Calculated properties

crystal, symmetry, method, remark, result
Li8CoO6, "P6_3cm, no. 185", r2SCAN+U and HSE06, signs depend on the cell's orientation, piezoelectric matrix element e15 (stress-charge form) -0.05 C m⁻²; piezoelectric matrix element e31 (stress-charge form) -0.14 C m⁻²; piezoelectric matrix element e33 (stress-charge form) -0.08 C m⁻²
PbGe4O9, C2, r2SCAN, signs depend on the cell's orientation, piezoelectric matrix element e34 (stress-charge form) -0.44 C m⁻²; piezoelectric matrix element e36 (stress-charge form) -0.43 C m⁻²
defect chalcopyrite manganese gallium selenide, -, r2SCAN and PBEsol+U, signs depend on the cell's orientation, piezoelectric matrix element e14 (stress-charge form) 0.04 C m⁻²; piezoelectric matrix element e15 (stress-charge form) 0.02 C m⁻²; piezoelectric matrix element e31 (stress-charge form) -0.01 C m⁻²; piezoelectric matrix element e36 (stress-charge form) 0.11 C m⁻²